{"formula": "TaNbSi2P2", "sg": "Pm", "case": "lattice fixed to that of TaNbAs2P2", "xc": "DFT-LDA", "theoretical band gap E_g [eV]": 0.00}
{"formula": "ZnIn10Al8SiP20 (110) surface", "sg": "P1", "xc": "r²SCAN+rVV10", "remark": "may be polar", "surface formation energy [J/m²]": 1.22}